crystal & symmetry & method & elastic tensor component C11 [GPa] & elastic tensor component C12 [GPa] & elastic tensor component C13 [GPa] & elastic tensor component C22 [GPa] & elastic tensor component C23 [GPa] & elastic tensor component C33 [GPa] \\
\hline
MnTa2Te4 (manganese tantalum telluride) & C2/m & r2SCAN & 102 & 37.3 & 26.2 & 106 & 51.8 & 141 \\